Calculations on Co(Ta) in M-type lutetium tantalate (C2/c) (substituted fraction x = 1/4) with PBEsol yield a total spin magnetic moment of the cell of 2 μB and a largest local magnetic moment (spin contribution) of 1.112 μB.
Calculations on CoScSb (P-62m) with r²SCAN (remark: metallic, and in good metals electrons carry most of the heat) yield a K/G of 1.98, a speed of sound (longitudinal) of 5.02 km s⁻¹, a v_t of 2.76 km s⁻¹, an average sound velocity of 3.08 km s⁻¹, a Debye temperature (Θ_D) of 350 K and a minimum lattice thermal conductivity κ_min of 0.86 W/m·K.
Calculations on Ga3Pt4NiSr2 (P-4m2) with r²SCAN yield a mean Bader atomic volume of strontium of 17.3 Å³, a mean Bader atomic volume of nickel of 14.0 Å³, a mean Bader atomic volume of platinum of 24.5 Å³ and a mean Bader atomic volume of gallium of 14.5 Å³.
With r²SCAN+U, we obtain for FeP2O7 (P21/m) (remark: without LO-TO splitting) an ω_max(Γ) of 1126 1/cm.
With RPA+ on HSE06's orbitals, we obtain for O-vacancy-assisted migration of O-site F in monoclinic hafnia (q = +1) (remark: this method missed its lab check) a migration energy within the (1 0 0) plane of 3.09 eV.
With r²SCAN + spin-orbit coupling, we obtain for lanthanum dioxycarbonate (La2O2(CO3)) (Ama2) a valence-band spin splitting of 9 meV and a conduction-band spin splitting of 0.00 meV.
Calculations on Sc2CrHfS6 (R3) with r²SCAN yield an energy above hull (E_hull) of 59 meV atom⁻¹, a cohesive energy per atom of 5.32 eV per atom, a mass density of 4.14 g/cm³ and an E_form (SOC) of -1.759 eV per atom.
With vdW-DF-cx, we obtain for Ca3GeO (Imma) a wavenumber of the lowest-lying optical phonon at the Brillouin zone centre (negative if imaginary) of 21.69 1/cm.
With r²SCAN, we obtain for InAu4Ag5 (C2/m) a N(E_F) of 0.25 per eV per atom.
With r²SCAN, we obtain for the (21-34) facet of SnNaS2 (R-3m) (outermost layer SnNaS2, subsurface SnNaS2) a half the trace of the surface stress tensor (tensile positive) of 0.6 N/m.
With r²SCAN+U, we obtain for BaCo2V2O8 (I41/acd) (at 600 K) a third-order anharmonic force in classically sampled thermal configurations as a percent of the harmonic force of 21, a percentage contribution of four-phonon processes to the scattering of heat-carrying phonons of 11 and a coherences' conductivity κ_C as a percentage of total lattice thermal conductivity of 43.
With r²SCAN with HSE06 band edges, we obtain for Cl on O's site in Nd(SO4)(OH) (P21/c) (site 4e at 0.24 0.59 0.04, in the growth that favours it most) (remark: further charges may be stable) a defect formation energy at the valence band maximum (q = +1) of -1.72 eV and a defect formation energy at the valence band maximum (q = -1) of 7.28 eV.
With r²SCAN + spin-orbit coupling, we obtain for magnesium aluminum oxide (MgAl2O4) (R3m) a valence-band spin splitting of 0.00 meV and a conduction-band spin splitting of 0.00 meV.
With r²SCAN+rVV10 with HSE06 band edges, we obtain for I4/mmm Ba2HfS4(110) on P42/mnm TiO2(110) a valence band offset E_v(Ba2HfS4) − E_v(TiO2) of 1.98 eV and a conduction band offset E_c(Ba2HfS4) − E_c(TiO2) of 0.232 eV.
With r²SCAN+rVV10, we obtain for F-43m GaSb(100) on I4/mcm Ba3TiS5(001) a work of separation of 0.838 J m⁻², a minimum atom–atom distance between film and substrate of 2.20 Å and an interface dipole Δ of 1.52 eV.
With r²SCAN+U, we obtain for Ca3Mg2FeC6O18 (P-1) an rms vibrational amplitude of Ca in the a direction at 298 K of 0.093 Å, a b-axis RMS displacement of Ca at 298 K of 0.087 Å, an rms vibrational amplitude of calcium in the c direction at 298 K of 0.091 Å, an rms vibrational amplitude of Mg in the a direction at 298 K of 0.079 Å, a b-axis RMS displacement of Mg at 298 K of 0.085 Å and an rms vibrational amplitude of magnesium in the c direction at 298 K of 0.083 Å.
With r²SCAN, we obtain for the (111) facet of SnMnSb (Fmmm) (outermost layer Sn, subsurface Mn) a sphere-integrated magnetic moment of the topmost manganese atoms of 3.94 μB.
Calculations on FeNa3S3 (P21/c) with r²SCAN yield a formation enthalpy of -1.12 eV per atom.
Calculations on strontium gallium tantalate (Sr2GaTaO6) (C2/m) with r²SCAN yield a m_h* along b of 1.4 mₑ, an effective mass of holes in the c direction of 1.5 mₑ and a hole effective mass perpendicular to the bc plane of 4.9 mₑ.
With r²SCAN with HSE06 band edges, we obtain for V(F) in HfKS2F (P21/m) (optimal growth conditions for forming the defect) (remark: further charges may be stable) a formation energy ΔE_f with the Fermi level at the center of the bandgap of -0.11 eV.
With r²SCAN, we obtain for AlHoGe (Cmcm) a formation enthalpy of -0.73 eV per atom.
With r²SCAN, we obtain for W2Pd3Pt4 (C2/m) a C_abs/V of a small sphere in water (400–700 nm) of 6.3 μm²/μm³ and a C_abs/V of a small sphere in water (700–1350 nm) of 2.8 μm²/μm³.
Calculations on Ni3ZnO4 (P-3m1) with r²SCAN+U yield a magnetization M of 0.03 Bohr magnetons per atom.
With r²SCAN, we obtain for Ga2Sr3Si4 (C2/m) a bulk modulus of 54 GPa.
With r²SCAN, we obtain for Pt5NiMg4 (P4/mmm) a spectral reflectance R(λ) at 450 nm of 57 %, a spectral reflectance R(λ) at 550 nm of 60 %, a spectral reflectance R(λ) at 633 nm of 64 % and a spectral reflectance R(λ) at 650 nm of 64 %.
With r²SCAN+rVV10, we obtain for Sr2IrCu (R3m) a Re(ε) at 633 nm of 1.1 and an imaginary relative permittivity (2nk) at 633 nm of 11.
With r²SCAN, we obtain for uranium trialuminide (UAl3) (Pm-3m) a uranium 6d density of states at the Fermi energy per eV per uranium atom of 0.48, a uranium 5f density of states at the Fermi energy per eV per uranium atom of 0.90 and an aluminum 3p density of states at the Fermi energy per eV per aluminum atom of 0.17.
With PBEsol, we obtain for Au5BiF8 (C2/m) (remark: doubtful) a harmonic mean of the directional hole effective masses of 0.884 mₑ.
With r²SCAN, we obtain for RbCdN3O6 (R3) a max. longitudinal piezo coefficient e of 0.19 C m⁻², a maximum longitudinal piezoelectric coefficient d_33* of 6.5 pC/N, a largest piezoelectric shear constant d of 12.7 pC/N, a magnitude of the hydrostatic piezoelectric strain constant of 1.0 pC/N, an effective g_33 along the optimum direction of 111 mV m/N and a max. coupling kt² of 1.1 %.
Calculations on the (010) facet of kyanite (Al2SiO5) (outermost layer Al2O4, subsurface AlSi2O4) with r²SCAN yield a change in distance of the outermost O atoms from the slab midplane on relaxation of -0.01 Å and a change in distance of the outermost Al atoms from the slab midplane on relaxation of -0.36 Å.
Calculations on SrCaZr8P12O48 (P-1) with r²SCAN yield a mean Bader atomic volume of strontium of 18.9 Å³, a mean Bader atomic volume of calcium of 14.3 Å³, a mean Bader atomic volume of zirconium of 10.1 Å³, a mean Bader atomic volume of phosphorus of 2.8 Å³ and a mean Bader atomic volume of oxygen of 17.0 Å³.
With r²SCAN's bands fitted to HSE06's (with spin-orbit coupling), we obtain for Ga2AuLiTe4 (I-4) a HSE06+SOC band gap of the bands used of 1.29 eV.